Calculated properties

According to r²SCAN, tetragonal Zr₂Pd₂Cu₂GaAl (P-4m2) has a stiffness coefficient c11 of 207 GPa, a stiffness coefficient c12 of 107 GPa, a stiffness coefficient c13 of 140 GPa, a stiffness coefficient c33 of 174 GPa, a stiffness coefficient c44 of 48.9 GPa and a stiffness coefficient c66 of 16.3 GPa.
According to HSE06, trigonal Ce₂Si₂IBr (P3m1) has a calculated band gap of 0.00 eV.